DFT results

[DFT-r2SCAN] Sr3Ca13 (space group Amm2): Ca–Ca nearest-neighbor distance = 3.89 angstrom, Sr–Sr nearest-neighbor distance = 3.98 angstrom
[r²SCAN+rVV10] Ba2ZnSb2 (space group Cmc21): Vzz(Zn) = -2.28 ×10²¹ V/m², EFG asymmetry parameter η at the Zn site = 0.50, modulus of the zinc nuclear quadrupole coupling e²Qq/h = 6.72 MHz, highest NQR transition frequency for Zn = 1.93 MHz
[WC] MgZn₂O₃ (space group I4/mmm, No. 139), ε_biax = +0.75% in the (001) plane: volume per atom = 9.8 Å³ per atom
[DFT-r2SCAN] Ca₂YAu₃ (space group Cmmm, No. 65): ε1 at 633 nm = -7.3, ε″(633 nm) = 4.4
[DFT-r2SCAN] CoGe (cobalt monogermanide) (space group P2₁/c, No. 14), (001) face: specific surface energy = 1.08 J/m²
[HISS] Na₅InS₄ (space group P2₁/m, No. 11), (001) face, thickness t = 15.6 Å: computed bandgap energy = 3.67 eV
[DFT-r2SCAN] LaMg₆Si₂ (space group P4/mmm, No. 123): density of states at the Fermi level = 0.27 per eV per atom
[DFT-r2SCAN] SrGeN₂ (space group I4̄2d, No. 122): wavenumber of the most intense Raman band = 489 cm^-1, area % of the strongest Raman peak = 58, Raman scattering efficiency of the most intense mode = 300 ×10⁻⁹ per cm per sr, summed Raman efficiency ΣS_i (all peaks) = 510 ×10⁻⁹ per cm per sr, ⟨ε∞⟩ = 5.27
[DFT-r2SCAN] LiSr₃TcO₆ (space group R3̄c, No. 167): shortest Tc–O bond length = 1.97 angstrom, shortest Li–O bond length = 2.26 angstrom, shortest Sr–O bond length = 2.48 angstrom
[DFT-r2SCAN] Ti₃Fe₂₀B₆ (space group Fm3̄m, No. 225): Ti 3d orbital occupancy per atom = 2.9, mean energy of the filled titanium 3d states measured from the Fermi level = -2.17 eV, Fe 3d orbital occupancy per atom = 6.7, mean energy of the filled iron 3d states measured from the Fermi level = -2.82 eV, B 2p orbital occupancy per atom = 3.0, mean energy of the filled boron 2p states measured from the Fermi level = -4.31 eV
[DFT-r2SCAN] Pd₂PtAu₂ (space group R3̄m, No. 166): average Bader charge of Pd = 0.08 e, average Bader charge of Pt = -0.10 e, average Bader charge of Au = -0.03 e
[DFT-r2SCAN] VIrGe (space group F4̄3m, No. 216): highest lattice vibrational frequency = 311 cm^-1, highest LO phonon frequency at Γ = 290 cm^-1, average phonon frequency = 202 cm^-1, Debye temperature ΘD based on the mean phonon frequency ⟨ω⟩ = 387 K, widest phononic band gap = 0 cm^-1, energy of zero-point lattice vibrations = 37.6 meV per atom
[DFT-r2SCAN] PtZnGa (space group P6̄2m, No. 189): formation energy per atom = -0.51 eV/atom
[DFT-r2SCAN] CsAlS₂ (space group C2/c, No. 15): magnetization M = 0.00 Bohr magnetons per atom
[HISS] Sr₄Cu₆AlGa (space group Fmm2, No. 42): DOS within ~0.4 eV of EF = 0.451 states/eV per atom
[PET-OMAD-S+D3(BJ) (machine-learned potential)] AlGa₃Te₃Se (space group Cm, No. 8): volume per atom = 26.7 Å³ per atom